EuHf(PO4)2 (C2/m) | HSE06 | calculated band gap: 3.0 eV
Zn$_{2}$Ni$_{5}$Mn (I4/mmm) | r2SCAN | states at the Fermi level: 0.54 per eV per atom